DFT results

Q: What does PET-OMat-S (machine-learned potential) give for Ti2TaNi2Al5 in P4/mbm?
A: The volume of the unit cell (20 atoms) is 299.5 Å³ and the volume per atom is 14.97 Å³.

Task: estimate the GGA-PBEsol result for ScZn3 in P63/mmc.
Answer: conventional cell volume 125.7 Å³ and number of atoms in the cell 8

Task: estimate the GGA-PBE result for HgPbSSe in R3m.
Answer: unit cell volume (hexagonal axes) 310.5 Å³ and number of atoms in the cell 12

Task: estimate the WC result for TaNbCo2Si2 in P-4m2.
Answer: unit cell volume (6 atoms) 87.17 Å³